Calculated properties

InZnAgSe3 in #9 (carriers: holes) was studied in HSE06 with spin-orbit coupling where it matters, at 300 K, where its density-of-states mass of the holes in HSE06 equals 0.76 mₑ.